DFT (r2SCAN) run on V2Pd6Pt (C2/m, monoclinic) finished: E above hull = 26 meV/atom, cohesive energy = 4.69 eV atom⁻¹, DOS(EF) = 0.87 per eV per atom, γ_band = 18.54 mJ/(mol K²), ρ = 11.8 g/cm3, ΔEf with SOC = -0.286 eV atom⁻¹
PBEsol+DMFT run on Mn5Pt (Cmmm, orthorhombic), +3.38% shear, axes [001] and [100] finished: linear specific heat coefficient γ = 69.00 mJ/(mol K²)
DFT (r2SCAN) run on Ag-alloyed Au3Zn (Ag site fraction 10/24 on the Au sublattice) finished: ΔV/V on formation from the elements = -1.04 %, enthalpy of formation from the elements = -0.137 eV/atom, energy relative to competing phases = -0.011 eV/atom
DFT (r2SCAN) run on Au4In2Sn (R-3m, rhombohedral) finished: E above hull = 75 meV/atom, cohesive energy = 3.23 eV atom⁻¹, DOS(EF) = 0.31 per eV per atom, γ_band = 5.18 mJ/(mol K²), ρ = 12.19 g/cm3, ΔEf with SOC = -0.120 eV atom⁻¹
r²SCAN+rVV10, harmonic run on CaSc2Te4 (P2/m, monoclinic) finished: ratio of upper to lower edge energy of the lowest-energy phonon gap with the r2SCAN meta-GGA (taken as 1 if gapless) = 1, vibrational zero-point energy at the r²SCAN level = 24.5 meV/atom, S_vib(298 K, r2SCAN) = 277.2 J/(mol K)
DFT (r2SCAN) run on BaInSn3 (Cmcm, orthorhombic) finished: E above hull = 41 meV/atom, cohesive energy = 3.24 eV atom⁻¹, DOS(EF) = 0.38 per eV per atom, γ_band = 4.45 mJ/(mol K²), ρ = 6.31 g/cm3, ΔEf with SOC = -0.402 eV atom⁻¹
r²SCAN+rVV10 run on AgAuBi6 (R-3) finished: E above hull = 126 meV/atom, cohesive energy = 2.68 eV atom⁻¹, DOS(EF) = 0.51 per eV per atom, γ_band = 9.68 mJ/(mol K²), ρ = 11.33 g/cm3, ΔEf with SOC = 0.117 eV atom⁻¹
PBEsol+DMFT run on antiperovskite Co3MgC (Pm-3m, cubic) finished: linear specific heat coefficient γ = 21.780 mJ/(mol K²)
DFT (r2SCAN) run on La2Ag3Zn (Pmm2) finished: E above hull = 2 meV/atom, cohesive energy = 3.31 eV atom⁻¹, DOS(EF) = 0.67 per eV per atom, γ_band = 9.48 mJ/(mol K²), ρ = 7.62 g/cm3
DFT (r2SCAN) run on La2TiIr4Ga3 (P-4m2) finished: E above hull = 21 meV/atom, cohesive energy = 5.80 eV atom⁻¹, DOS(EF) = 0.52 per eV per atom, γ_band = 12.3 mJ/(mol K²), ρ = 11.34 g/cm3, ΔEf with SOC = -0.830 eV atom⁻¹
PBEsol+DMFT run on Zr2OsCo (R-3m) (remark: not the ground state) finished: linear specific heat coefficient γ = 21.216 mJ/(mol K²)
DFT (r2SCAN) run on Sr8In2P (C2/m, monoclinic) finished: E above hull = 62 meV/atom, cohesive energy = 2.53 eV atom⁻¹, DOS(EF) = 0.60 per eV per atom, γ_band = 15.6 mJ/(mol K²), ρ = 3.24 g/cm3
DFT (r2SCAN) run on Ti3NiZn2 (P4mm, tetragonal) finished: E above hull = 44 meV/atom, cohesive energy = 3.87 eV atom⁻¹, DOS(EF) = 0.53 per eV per atom, γ_band = 7.50 mJ/(mol K²), ρ = 6.29 g/cm3
DFT (r2SCAN) run on Y2NiGa7 (P4mm, tetragonal) finished: E above hull = 47 meV/atom, cohesive energy = 3.82 eV atom⁻¹, DOS(EF) = 0.24 per eV per atom, γ_band = 5.6 mJ/(mol K²), ρ = 6.63 g/cm3
PBEsol+DMFT run on La2CoLiC (P4/mmm, tetragonal) (remark: doubtful: the k-mesh, or the interpolation on it, may be too coarse) finished: linear specific heat coefficient γ = 9.715 mJ/(mol K²)
PBEsol+DMFT run on MgLaNi2As2 (P-3m1, trigonal) finished: linear specific heat coefficient γ = 8.496 mJ/(mol K²)
r²SCAN+rVV10 run on P2S3 (Pmn21) finished: phonon contribution to the entropy (T = 50 K) = 15.5 J/(mol K), phonon contribution to the entropy (T = 100 K) = 42.0 J/(mol K), phonon contribution to the entropy (T = 200 K) = 92.0 J/(mol K), phonon contribution to the entropy (T = 298 K) = 131.0 J/(mol K), phonon contribution to the entropy (T = 600 K) = 210.5 J/(mol K), phonon contribution to the entropy (T = 1000 K) = 272.5 J/(mol K)
DFT (r2SCAN) run on Th5Pb4 (P63/mcm) finished: E above hull = 0.0 meV/atom, cohesive energy = 5.06 eV atom⁻¹, DOS(EF) = 0.64 per eV per atom, γ_band = 13.50 mJ/(mol K²), ρ = 11.88 g/cm3, ΔEf with SOC = -0.541 eV atom⁻¹
DFT (r2SCAN) run on NiRhPt14 (Amm2) finished: E above hull = 40 meV/atom, cohesive energy = 5.59 eV atom⁻¹, DOS(EF) = 1.39 per eV per atom, γ_band = 52.6 mJ/(mol K²), ρ = 19.93 g/cm3, ΔEf with SOC = 0.009 eV atom⁻¹
PBEsol+DMFT run on (100) Ca2Rh2Zn surface (C2/c, monoclinic), 14.1 Å thick layer finished: linear specific heat coefficient γ = 4.740 mJ/(mol K²)
DFT (r2SCAN) run on VMn4Co10Si5 (R-3m, rhombohedral) finished: E above hull = 0.0 meV/atom, cohesive energy = 4.90 eV atom⁻¹, DOS(EF) = 0.26 per eV per atom, γ_band = 12.0 mJ/(mol K²), ρ = 7.57 g/cm3
DFT (r2SCAN) run on Ti3MoSn2 (Cmmm, orthorhombic) finished: E above hull = 62 meV/atom, cohesive energy = 4.68 eV atom⁻¹, DOS(EF) = 0.55 per eV per atom, γ_band = 7.80 mJ/(mol K²), ρ = 7.44 g/cm3, ΔEf with SOC = -0.309 eV atom⁻¹
r²SCAN+rVV10 run on Hf0.64Si0.3Ti0.06O2 glass (remark: a learned potential made the glass) finished: S_vib at T = 300 K = 2.20 k_B per atom, zero-point vibrational energy (ZPVE) = 79.0 meV/atom
PBEsol+DMFT run on Ti6Bi2N, (0001) film, ≈14-Å-thick layer with the outermost Bi substituted by Sb, indices in the ordered crystal's lattice basis finished: linear specific heat coefficient γ = 43.434 mJ/(mol K²)